Simulation summary

Y3SnS6 in Cmc21
functional: r²SCAN
⟨V$_{Bader}$⟩(Y): 14.7 Å3
⟨V$_{Bader}$⟩(Sn): 20.7 Å3
⟨V$_{Bader}$⟩(S): 28.6 Å3